First-principles data

| crystal | symmetry | method | surface energy per unit area [J m⁻²] |
|---|---|---|---|
| Sc$_{3}$RuBr$_{4}$ (102) | Pnma | r2SCAN | 0.11 |